First-principles data

formula  symmetry  method  remark  computed extension of empty surface states into the gap from the conduction band edge [eV]  computed intrusion of filled surface bands into the bulk gap [eV]  computed total extent of surface states into the band gap [eV]
ZnSnSbP  Cc  a search for surface states (r2SCAN)  may differ on a face or cut of like energy; a learned potential puts a cut that couldn't be used 0.07 J/m² lower  0.15  0.00  0.15